Computed values

crystal & symmetry & functional & Sommerfeld parameter γ [mJ/(mol K²)] \\
\hline
Cu₂ZnVS₄ (copper zinc vanadium sulfide) & No. 121 & PBEsol+DMFT & 33.904 \\